Calculated properties

When the (11-1) surface of ScNi3Zn9 (C2/m) (no spin) is calculated with r2SCAN, the E$_{surf}$ is 1.46 J/m2.